Simulation summary

At the r2SCAN level, the (100) face of fluorite-type cobalt disilicide (terminated by 2 Si, with Co beneath and, on the other side, Co-terminated, with 2 Si beneath) shows a mean specific surface energy of 2.46 J m-2 and an average isotropic surface stress (positive = tensile) of 0.2 N/m.

According to r2SCAN, cubic Zr3Ni6Si2 (zirconium nickel silicide) [Im-3m] has an electron occupation of the 4d subshell per zirconium atom of 3.1, an occupied Zr 4d band center relative to the Fermi level of -2.41 eV, an electron occupation of the 3d subshell per nickel atom of 8.8, an occupied Ni 3d band center relative to the Fermi level of -2.40 eV, an electron occupation of the 3p subshell per silicon atom of 3.2 and an occupied Si 3p band center relative to the Fermi level of -4.08 eV.

According to r2SCAN, monoclinic CaRh2Sb2 (calcium rhodium antimonide) [C2/m] has a D(E_F) with spin-orbit interaction of 0.35 per eV per atom.

According to r²SCAN+rVV10, monoclinic SnHoNaGeTe4 [P2/m] has a compression modulus of 30 GPa.

According to r²SCAN with HSE06 band edges, a H interstitial in triclinic UBa2Na2O2S4 [P-1] has a donor level (+/0) above E_v of 1.35 eV and a donor level (+/0) below E_c of 1.20 eV.

According to r2SCAN, hexagonal LaAg2Al3 intermetallic [P6/mmm] has an E_form of -0.4 eV per atom.

At the r²SCAN+rVV10 level, Nb3B4(001)/CsBr(110) (remark: this method failed a lab check: work of separation) shows a work of separation W_sep of 0.50 J m-2.

According to r²SCAN with HSE06 band edges, Pr on Mg's site in clinoenstatite (MgSiO3) [P21/c] (site 4e at 0.24 0.01 0.46, in the growth that favours it most) has an E_form at the VBM (q = +1) of -2.69 eV, an E_form at the VBM (q = 0) of 3.09 eV, an E_form at the VBM (q = -1) of 8.87 eV, an E_form at the VBM (q = -2) of 16.14 eV and an E_form at the VBM (q = -3) of 22.52 eV.

According to r2SCAN, orthorhombic Ti6InAl5 intermetallic [Immm] (remark: metallic, and in good metals electrons carry most of the heat) has a bulk-to-shear modulus ratio of 1.46, a longitudinal sound velocity of 6.87 km s⁻¹, a shear sound velocity of 4.11 km s⁻¹, an average sound velocity of 4.54 km s⁻¹, a Debye temperature θ_D of 531 K and a minimum phonon thermal conductivity of 1.3 W/(m·K).

According to PBEsol, orthorhombic BaSrCo3O5 (barium strontium cobalt oxide) [Amm2] (remark: doubtful) has a largest single-site spin moment (m_max) of 1.343 μ_B.

According to r2SCAN, monoclinic KHg2F5 (potassium mercury fluoride) [P21/c] has a density ρ of 7.61 g/cc, an energy above the convex hull of competing phases of -12 meV atom⁻¹ and an atomisation energy per atom of 2.75 eV per atom.

At the r2SCAN level, Ca2NbN3 [Cmc21] shows a c_V(298 K) of 0.533 J/(g K).